DFT results

In2Sc2S in R-3m; r²SCAN; N_3d(E_F) of Sc in states/(eV·Sc atom) 0.79; N_5s(E_F) of In in states/(eV·In atom) 0.045; N_5p(E_F) of In in states/(eV·In atom) 0.46; N_3p(E_F) of S in states/(eV·S atom) 0.043